Computed values

hybrid DFT (HSE06) gives the hafnium molybdenum germanide Hf10MoGe5 (C2/m) (small pair separation) (remark: doubtful: it includes the strain energy of another functional's geometry) an interaction energy of the pair (negative for attraction) of -0.675 eV.

CAM-B3LYP predicts that Si35C33O2 (P1) (middle impurity pair) (remark: doubtful: it includes the strain energy of another functional's geometry) has an interaction energy of the pair (negative for attraction) of -0.693 eV.

PBEsol+D3(BJ) gives Cu4Zn2Sn2SeS7 (P1) (close pair) (remark: doubtful: it includes the strain energy of another functional's geometry) an interaction energy of the pair (negative for attraction) of -0.004 eV.

BEEF-vdW gives In6SnP4As2Sb (C2) (small pair separation) (remark: doubtful: it includes the strain energy of another functional's geometry) an interaction energy of the pair (negative for attraction) of -0.036 eV.

hybrid DFT (HSE06) predicts that Al27Cu2Ni16 intermetallic (R3m) (long dopant–dopant distance) (remark: doubtful: it includes the strain energy of another functional's geometry) has an interaction energy of the pair (negative for attraction) of 0.009 eV.

DFT (PBEsol) predicts that Ni8CrIn7 intermetallic (Fd-3m) (long dopant–dopant distance) (remark: doubtful) has an interaction energy of the pair (negative for attraction) of 0.072 eV.

vdW-DF-cx gives Ti4TaW13 intermetallic (P3m1) (small pair separation) (remark: doubtful: it includes the strain energy of another functional's geometry) an interaction energy of the pair (negative for attraction) of 0.158 eV.